* RbPmTe$_2$ [R$\bar{3}$m]: r2SCAN+rVV10 shifted to the HSE06 gap refractive index at 589 nm (across c) 2.89, refractive index at 589 nm (along c) 2.58
* NH$_4$NO$_3$ phase II: r2SCAN+rVV10 shifted to the HSE06 gap refractive index at 589 nm (across c) 1.57, refractive index at 589 nm (along c) 1.73 [experiment: refractive index 1.509 (tetragonal, stable 84 to 125 C, at 589 nm, in the basal plane), refractive index 1.585 (tetragonal, at 589 nm, greatest principal value)]
* UO$_2$(SeO$_4$) [P2$_1$/c]: r2SCAN shifted to the HSE06 gap refractive index at 589 nm (at 37° from a) 1.85, refractive index at 589 nm (at 51° from c) 1.85, refractive index at 589 nm (along b) 1.89
* Rb$_2$NaMnF$_6$ [I4/mmm]: r2SCAN+U shifted to the HSE06 gap refractive index at 589 nm (across c) 1.51, refractive index at 589 nm (along c) 1.45
* Ra2Cu2O3 [C2/m]: r2SCAN shifted to the HSE06 gap refractive index at 589 nm (perpendicular to the ab plane) 2.01, refractive index at 589 nm (along b) 2.02, refractive index at 589 nm (along a) 2.04
* Cs2TlBi [P21/m]: r2SCAN+rVV10 shifted to the HSE06 gap refractive index at 589 nm (at 42° from c) 2.34, refractive index at 589 nm (along b) 3.60, refractive index at 589 nm (at 22° from a) 3.48
* RbSnS$_4$ [P2$_1$/c]: r2SCAN+rVV10 shifted to the HSE06 gap refractive index at 589 nm (at 20° from c) 2.26, refractive index at 589 nm (at 42° from a) 2.42, refractive index at 589 nm (along b) 2.52
* Ba2CuWO6 [I4/mmm]: r2SCAN shifted to the HSE06 gap refractive index at 589 nm (across c) 2.27, refractive index at 589 nm (along c) 2.06
* C$_{20}$H$_{12}$N$_2$O$_2$ [P$\bar{1}$]: r2SCAN+rVV10 shifted to the HSE06 gap refractive index at 589 nm (at 27° from a) 1.63, refractive index at 589 nm (at 19° from c) 2.64, refractive index at 589 nm (nearly perpendicular to the ac plane) 3.33
* Tl3Y2SbSe6 [C2/m]: r2SCAN+rVV10 shifted to the HSE06 gap refractive index at 589 nm (at 46° from a) 3.89, refractive index at 589 nm (along b) 4.00, refractive index at 589 nm (at 29° from c) 4.28
* ReBr$_3$ [R$\bar{3}$m]: r2SCAN+rVV10 shifted to the HSE06 gap refractive index at 589 nm (across c) 2.21, refractive index at 589 nm (along c) 2.91
* RbKRuO4 [P21/m]: r2SCAN shifted to the HSE06 gap refractive index at 589 nm (at 6° from b) 1.83, refractive index at 589 nm (at 4° from c) 1.86, refractive index at 589 nm (nearly perpendicular to the bc plane) 1.88